Calculated properties

According to r2SCAN, monoclinic MgPdSr (P2₁/c) has a conventional cell volume (12 atoms) of 306.7 Å³.
According to LDA, monoclinic AuBaO₂ (C2/m) has a unit-cell volume of 173.8 Å³ and a number of atoms in the cell of 8.
At the r²SCAN+rVV10 level, monoclinic AuO₃Sr₂ (C2/m) shows a unit-cell volume (24 atoms) of 383.0 Å³ and a volume per atom of 15.96 Å³.
At the PBEsol level, Ga2AlBP4 (Cm) shows a conventional cell volume (16 atoms) of 284.8 Å³.
According to r2SCAN, orthorhombic Cr₂VW (Cmmm) has a unit cell volume of 108.9 Å³ and a number of atoms in the cell of 8.
At the HSE06 level, orthorhombic Ni₅Ta (Cmmm) shows a unit cell volume of 137.8 Å³, a number of formula units Z of 2 and a volume per atom of 11.48 Å³.
At the vdW-DF2 level, orthorhombic Ag₇AuSn (Imm2) shows a cell volume (18 atoms) of 381.2 Å³.
According to PET-OMat-S (machine-learned potential), tetragonal FeRu (P4/mmm) has a conventional cell volume (2 atoms) of 24.45 Å³ and a volume per atom of 12.22 Å³.
According to HSEsol, orthorhombic Ca₄O₃₂TcV₈Zr₃ (Fmm2) has a unit-cell volume of 2342 Å³ and a number of atoms in the cell of 192.
At the r²SCAN+rVV10 level, OsIBr3 (Cc) shows a unit cell volume (Z = 4) of 590.2 Å³.
At the r²SCAN+D4 level, In3Al3Sb2As4 (P3m1) shows a conventional cell volume of 330.3 Å³, a number of atoms in the cell of 12 and a volume per atom of 27.53 Å³.
According to WC, Au (Fm-3m) has a conventional cell volume (4 atoms) of 69.23 Å³.